hexagonal Ca$_3$ZnAl$_3$Ge$_2$ [P$\bar{6}$2m] by r²SCAN+SOC => conventional cell volume 187.1 Å³, number of atoms in the cell 9
tetragonal CaSnP$_2$ [I$\bar{4}$2d] by r²SCAN+rVV10 => unit-cell volume 420.0 Å³, number of atoms in the cell 16, volume per atom 26.25 Å³
rhombohedral Cs$_2$Pa$_3$PuO$_{12}$ [R$\bar{3}$m] by r2SCAN meta-GGA => cell volume (hexagonal axes, 54 atoms) 1081 Å³, volume per atom 20.02 Å³
CuAu-I GaAlAs$_2$ by r²SCAN+rVV10 => unit cell volume 90.48 Å³, number of atoms in the cell 4